Computed values

Crystal & Symmetry & Theory & Splitting between the spin-up and spin-down conduction band minima [eV] & Energy separation to the next conduction band at the CBM [eV] & Smallest energy separation to the next band among states near the valence band maximum [eV] & Lowest hole effective mass in any crystal direction [m_0] & Effective hole mass mh* along the direction of largest mass [m_0] & Splitting between the spin-up and spin-down valence band maxima [eV] \\
\hline
sodium selenate & Cmcm & a calculation of effective masses (r2SCAN on HSE06's structure, without spin-orbit coupling) & 0.00 & 1.78 & 0.18 & 2.73 & 7.69 & 0.00 \\